AMSET without the carriers' screening of phonons (r2SCAN's bands fitted to HSE06's, with spin-orbit coupling) predicts that Ba4PtP2 in I-42d (temperature: 600, bands: hse06, carriers: electrons, doping: 19) has an AMSET-calculated electron mobility μe at 600 K of 18 cm²/Vs, a μe (AMSET, 600 K, second-best axis) of 5 cm²/Vs, a ratio of POP to total scattering rate for electrons in the pristine crystal at T = 600 K of 96 %, an intrinsic electron–polar-phonon scattering rate at 600 K of 199.1 per ps, an electron mobility at n = 10¹⁹ cm⁻³ and 600 K (AMSET) of 17 cm²/Vs and an n-type electrical conductivity from AMSET at a carrier density of 10¹⁹ cm⁻³ and T = 600 K of 28 S/cm.